{"formula": "TiAl3-type VPt3", "case": "ε_biax = +2% in the (100) plane", "xc": "PBEsol+DMFT", "maximum long-time d-shell magnetic moment in the paramagnetic phase [Bohr magnetons]": 0.694, "instantaneous d-shell moment (maximum over sites) [Bohr magnetons]": 1.994, "m*/m_band": 1.437}
{"formula": "CoCu3", "sg": "Cmmm", "xc": "PBEsol+DMFT", "maximum long-time d-shell magnetic moment in the paramagnetic phase [Bohr magnetons]": 1.023, "instantaneous d-shell moment (maximum over sites) [Bohr magnetons]": 1.618, "m*/m_band": 2.704}
{"formula": "CrCo3S4", "sg": "P-43m", "xc": "PBEsol+DMFT", "maximum long-time d-shell magnetic moment in the paramagnetic phase [Bohr magnetons]": 0.433, "instantaneous d-shell moment (maximum over sites) [Bohr magnetons]": 1.928, "m*/m_band": 1.591}
{"formula": "MgNbZn2", "sg": "Fm-3m", "xc": "PBEsol+DMFT", "maximum long-time d-shell magnetic moment in the paramagnetic phase [Bohr magnetons]": 0.685, "instantaneous d-shell moment (maximum over sites) [Bohr magnetons]": 1.959, "m*/m_band": 1.421}
{"formula": "Ag2Ru5", "sg": "I4/mmm", "xc": "PBEsol+DMFT", "maximum long-time d-shell magnetic moment in the paramagnetic phase [Bohr magnetons]": 0.202, "instantaneous d-shell moment (maximum over sites) [Bohr magnetons]": 1.597, "m*/m_band": 1.226}
{"formula": "Ti3MoCN", "sg": "Amm2", "xc": "PBEsol+DMFT", "maximum long-time d-shell magnetic moment in the paramagnetic phase [Bohr magnetons]": 0.121, "instantaneous d-shell moment (maximum over sites) [Bohr magnetons]": 1.756, "m*/m_band": 1.170}
{"formula": "CuS2C2O6F6", "sg": "P-1", "xc": "PBEsol+DMFT", "maximum long-time d-shell magnetic moment in the paramagnetic phase [Bohr magnetons]": 0.955, "instantaneous d-shell moment (maximum over sites) [Bohr magnetons]": 0.984}
{"formula": "LaFe2CoC", "sg": "P4/mmm", "xc": "PBEsol+DMFT", "maximum long-time d-shell magnetic moment in the paramagnetic phase [Bohr magnetons]": 1.471, "instantaneous d-shell moment (maximum over sites) [Bohr magnetons]": 2.172, "m*/m_band": 3.285}
{"formula": "Ti6IrCo", "sg": "I4/mmm", "case": "[110]–[001] shear strain: +2.25%", "xc": "PBEsol+DMFT", "maximum long-time d-shell magnetic moment in the paramagnetic phase [Bohr magnetons]": 0.510, "instantaneous d-shell moment (maximum over sites) [Bohr magnetons]": 1.672, "m*/m_band": 1.358}
{"formula": "Ti6IrPd", "sg": "Pm-3", "xc": "PBEsol+DMFT", "maximum long-time d-shell magnetic moment in the paramagnetic phase [Bohr magnetons]": 0.239, "instantaneous d-shell moment (maximum over sites) [Bohr magnetons]": 1.650, "m*/m_band": 1.219}
{"formula": "Cs4CrTe4", "sg": "I-42m", "case": "(110) surface, 5.3 Å film", "xc": "PBEsol+DMFT", "maximum long-time d-shell magnetic moment in the paramagnetic phase [Bohr magnetons]": 2.702, "instantaneous d-shell moment (maximum over sites) [Bohr magnetons]": 3.073}
{"formula": "LaRuGeSi2", "sg": "Fmm2", "xc": "PBEsol+DMFT", "maximum long-time d-shell magnetic moment in the paramagnetic phase [Bohr magnetons]": 0.056, "instantaneous d-shell moment (maximum over sites) [Bohr magnetons]": 1.410, "m*/m_band": 1.045}
{"formula": "YCrF6", "sg": "R-3", "case": "same cell size and shape as BiCrF6", "xc": "PBEsol+DMFT", "maximum long-time d-shell magnetic moment in the paramagnetic phase [Bohr magnetons]": 2.939, "instantaneous d-shell moment (maximum over sites) [Bohr magnetons]": 3.021}
{"formula": "Co2Rh4Ni5", "sg": "P-1", "xc": "PBEsol+DMFT", "maximum long-time d-shell magnetic moment in the paramagnetic phase [Bohr magnetons]": 1.064, "instantaneous d-shell moment (maximum over sites) [Bohr magnetons]": 1.722, "m*/m_band": 2.096}
{"formula": "Hf2Ti2Cr3N7", "sg": "R3m", "case": "at p = 12 GPa", "xc": "PBEsol+DMFT", "maximum long-time d-shell magnetic moment in the paramagnetic phase [Bohr magnetons]": 1.802, "instantaneous d-shell moment (maximum over sites) [Bohr magnetons]": 2.373}
{"formula": "PdAu3Sn6", "sg": "P3m1", "case": "ε_biax = -2.4% in the (0001) plane", "xc": "PBEsol+DMFT", "maximum long-time d-shell magnetic moment in the paramagnetic phase [Bohr magnetons]": 0.019, "instantaneous d-shell moment (maximum over sites) [Bohr magnetons]": 0.699, "m*/m_band": 1.002}